DFT results

Zr2Pd3Ag (space group P4mm, tetragonal) was studied in r²SCAN, where its imaginary part of the interband dielectric function at 3 eV equals 16 and its imaginary part of the interband dielectric function at 5 eV equals 11.

Within r²SCAN, RhGaAl2 (space group Cmcm, orthorhombic) is found to have an imaginary part of the interband dielectric function at 3 eV of 21 and an imaginary part of the interband dielectric function at 5 eV of 11.

Within r²SCAN, Sc2Zr3Ni2 (space group C2/m, monoclinic) is found to have an imaginary part of the interband dielectric function at 3 eV of 13 and an imaginary part of the interband dielectric function at 5 eV of 7.4.

Within r²SCAN, Pd4AuGa (space group Cmmm, orthorhombic) is found to have an imaginary part of the interband dielectric function at 3 eV of 10 and an imaginary part of the interband dielectric function at 5 eV of 5.6.

Within r²SCAN, SrGa6 (space group P4/mmm) is found to have an imaginary part of the interband dielectric function at 0.5 eV of 24, an imaginary part of the interband dielectric function at 0.75 eV of 23, an imaginary part of the interband dielectric function at 1 eV of 21, an imaginary part of the interband dielectric function at 1.25 eV of 30, an imaginary part of the interband dielectric function at 1.5 eV of 38 and an imaginary part of the interband dielectric function at 2 eV of 30.

Mg4NiRh5 (space group P4/mmm, tetragonal) was studied in r²SCAN, where its imaginary part of the interband dielectric function at 0.5 eV equals 69, its imaginary part of the interband dielectric function at 0.75 eV equals 55, its imaginary part of the interband dielectric function at 1 eV equals 28, its imaginary part of the interband dielectric function at 1.25 eV equals 20, its imaginary part of the interband dielectric function at 1.5 eV equals 18 and its imaginary part of the interband dielectric function at 2 eV equals 17.

Within r²SCAN, CaPd2Au10 (space group Fmmm, orthorhombic) is found to have an imaginary part of the interband dielectric function at 3 eV of 10 and an imaginary part of the interband dielectric function at 5 eV of 5.1.

Within r2SCAN+rVV10, ReCl6 (space group R-3, rhombohedral) is found to have an imaginary part of the interband dielectric function at 3 eV of 3.3 and an imaginary part of the interband dielectric function at 5 eV of 1.2.

Within r²SCAN, Ba2CaAg3Sn4 (space group P-4m2, tetragonal) is found to have an imaginary part of the interband dielectric function at 0.5 eV of 59, an imaginary part of the interband dielectric function at 0.75 eV of 26, an imaginary part of the interband dielectric function at 1 eV of 23, an imaginary part of the interband dielectric function at 1.25 eV of 16, an imaginary part of the interband dielectric function at 1.5 eV of 11 and an imaginary part of the interband dielectric function at 2 eV of 13.

Pd12In3Ge (space group P4/mmm, tetragonal) was studied in r²SCAN, where its imaginary part of the interband dielectric function at 0.5 eV equals 63, its imaginary part of the interband dielectric function at 0.75 eV equals 35, its imaginary part of the interband dielectric function at 1 eV equals 25, its imaginary part of the interband dielectric function at 1.25 eV equals 27, its imaginary part of the interband dielectric function at 1.5 eV equals 41 and its imaginary part of the interband dielectric function at 2 eV equals 29.

Nb8Pd (space group I4/mmm, tetragonal) was studied in r²SCAN, where its imaginary part of the interband dielectric function at 0.5 eV equals 118, its imaginary part of the interband dielectric function at 0.75 eV equals 96, its imaginary part of the interband dielectric function at 1 eV equals 70, its imaginary part of the interband dielectric function at 1.25 eV equals 49, its imaginary part of the interband dielectric function at 1.5 eV equals 37 and its imaginary part of the interband dielectric function at 2 eV equals 25.

MgAg7 (space group Fm-3m, cubic) was studied in r²SCAN, where its imaginary part of the interband dielectric function at 0.5 eV equals 23, its imaginary part of the interband dielectric function at 0.75 eV equals 6.5, its imaginary part of the interband dielectric function at 1 eV equals 3.1, its imaginary part of the interband dielectric function at 1.25 eV equals 1.9, its imaginary part of the interband dielectric function at 1.5 eV equals 1.4 and its imaginary part of the interband dielectric function at 2 eV equals 1.1.

Within r2SCAN+rVV10, AgAu2GaTe4 (space group I-42m) is found to have an imaginary part of the interband dielectric function at 3 eV of 4.3 and an imaginary part of the interband dielectric function at 5 eV of 8.7.

Hf2Ni9Ge (space group P4/mmm, tetragonal) was studied in r²SCAN, where its imaginary part of the interband dielectric function at 0.5 eV equals 16, its imaginary part of the interband dielectric function at 0.75 eV equals 30, its imaginary part of the interband dielectric function at 1 eV equals 44, its imaginary part of the interband dielectric function at 1.25 eV equals 41, its imaginary part of the interband dielectric function at 1.5 eV equals 52 and its imaginary part of the interband dielectric function at 2 eV equals 32.

Within r²SCAN, ScAu3Al (space group C2/m, monoclinic) is found to have an imaginary part of the interband dielectric function at 3 eV of 13 and an imaginary part of the interband dielectric function at 5 eV of 9.1.

Y5BiSe4 (space group C2/m) was studied in r2SCAN+rVV10, where its imaginary part of the interband dielectric function at 3 eV equals 5.7 and its imaginary part of the interband dielectric function at 5 eV equals 6.5.

Within r²SCAN, Sc3MoRu4 (space group R-3m, rhombohedral) is found to have an imaginary part of the interband dielectric function at 3 eV of 23 and an imaginary part of the interband dielectric function at 5 eV of 15.

Within r²SCAN, Sc4MgRh2Zn (space group R-3m, rhombohedral) is found to have an imaginary part of the interband dielectric function at 0.5 eV of 74, an imaginary part of the interband dielectric function at 0.75 eV of 36, an imaginary part of the interband dielectric function at 1 eV of 26, an imaginary part of the interband dielectric function at 1.25 eV of 16, an imaginary part of the interband dielectric function at 1.5 eV of 9.7 and an imaginary part of the interband dielectric function at 2 eV of 8.8.

Ba5YS6 (space group C2/m) was studied in r2SCAN+rVV10, where its imaginary part of the interband dielectric function at 0.5 eV equals 4.9, its imaginary part of the interband dielectric function at 0.75 eV equals 0.96, its imaginary part of the interband dielectric function at 1 eV equals 0.41, its imaginary part of the interband dielectric function at 1.25 eV equals 0.22, its imaginary part of the interband dielectric function at 1.5 eV equals 0.12 and its imaginary part of the interband dielectric function at 2 eV equals 0.07.

Within r²SCAN, Ca2Ag2Ga3 (space group C2/m, monoclinic) is found to have an imaginary part of the interband dielectric function at 0.5 eV of 70, an imaginary part of the interband dielectric function at 0.75 eV of 56, an imaginary part of the interband dielectric function at 1 eV of 43, an imaginary part of the interband dielectric function at 1.25 eV of 30, an imaginary part of the interband dielectric function at 1.5 eV of 22 and an imaginary part of the interband dielectric function at 2 eV of 18.

Within r²SCAN, CaIn2Ga (space group I4/mmm) is found to have an imaginary part of the interband dielectric function at 0.5 eV of 95, an imaginary part of the interband dielectric function at 0.75 eV of 64, an imaginary part of the interband dielectric function at 1 eV of 58, an imaginary part of the interband dielectric function at 1.25 eV of 45, an imaginary part of the interband dielectric function at 1.5 eV of 34 and an imaginary part of the interband dielectric function at 2 eV of 19.

La2Ru5Si4 (space group Fmmm, orthorhombic) was studied in r²SCAN, where its imaginary part of the interband dielectric function at 0.5 eV equals 27, its imaginary part of the interband dielectric function at 0.75 eV equals 33, its imaginary part of the interband dielectric function at 1 eV equals 30, its imaginary part of the interband dielectric function at 1.25 eV equals 27, its imaginary part of the interband dielectric function at 1.5 eV equals 24 and its imaginary part of the interband dielectric function at 2 eV equals 18.

Within r²SCAN, TiNiSi-type HoPdAl is found to have an imaginary part of the interband dielectric function at 0.5 eV of 46, an imaginary part of the interband dielectric function at 0.75 eV of 36, an imaginary part of the interband dielectric function at 1 eV of 37, an imaginary part of the interband dielectric function at 1.25 eV of 36, an imaginary part of the interband dielectric function at 1.5 eV of 30 and an imaginary part of the interband dielectric function at 2 eV of 18.

TaWZn4 (space group F-43m) was studied in r²SCAN, where its imaginary part of the interband dielectric function at 3 eV equals 19 and its imaginary part of the interband dielectric function at 5 eV equals 8.2.

Ba2PdBi6 (space group P-3m1, trigonal) was studied in r2SCAN+rVV10, where its imaginary part of the interband dielectric function at 3 eV equals 9.9 and its imaginary part of the interband dielectric function at 5 eV equals 5.9.

Within r²SCAN, Ag5(SeO4)F2 (space group Amm2, orthorhombic) is found to have an imaginary part of the interband dielectric function at 3 eV of 1.1 and an imaginary part of the interband dielectric function at 5 eV of 1.8.

Within r²SCAN, Ti3Ru5P4 (space group Pm) is found to have an imaginary part of the interband dielectric function at 0.5 eV of 34, an imaginary part of the interband dielectric function at 0.75 eV of 34, an imaginary part of the interband dielectric function at 1 eV of 33, an imaginary part of the interband dielectric function at 1.25 eV of 31, an imaginary part of the interband dielectric function at 1.5 eV of 35 and an imaginary part of the interband dielectric function at 2 eV of 29.

Within r2SCAN+rVV10, Sr2RhGa (space group R3m, rhombohedral) is found to have an imaginary part of the interband dielectric function at 0.5 eV of 76, an imaginary part of the interband dielectric function at 0.75 eV of 23, an imaginary part of the interband dielectric function at 1 eV of 12, an imaginary part of the interband dielectric function at 1.25 eV of 9.2, an imaginary part of the interband dielectric function at 1.5 eV of 12 and an imaginary part of the interband dielectric function at 2 eV of 10.

Within r²SCAN, PdZn5 (space group Cmmm, orthorhombic) is found to have an imaginary part of the interband dielectric function at 0.5 eV of 40, an imaginary part of the interband dielectric function at 0.75 eV of 19, an imaginary part of the interband dielectric function at 1 eV of 9.4, an imaginary part of the interband dielectric function at 1.25 eV of 17, an imaginary part of the interband dielectric function at 1.5 eV of 21 and an imaginary part of the interband dielectric function at 2 eV of 18.

Zr4AuC2P (space group P-6m2, hexagonal) was studied in r²SCAN, where its imaginary part of the interband dielectric function at 3 eV equals 15 and its imaginary part of the interband dielectric function at 5 eV equals 8.5.

Within r²SCAN, PdPt2Cu6 (space group R-3m, rhombohedral) is found to have an imaginary part of the interband dielectric function at 3 eV of 10 and an imaginary part of the interband dielectric function at 5 eV of 4.2.

Ca2CuZn7 (space group P-4m2) was studied in r²SCAN, where its imaginary part of the interband dielectric function at 3 eV equals 4.1 and its imaginary part of the interband dielectric function at 5 eV equals 4.7.